First-principles data

Q: What does DFT-r2SCAN give for CuAl2-type AgIn2 (external pressure of 2 GPa)?
A: The relative volume variation is -2.959 %.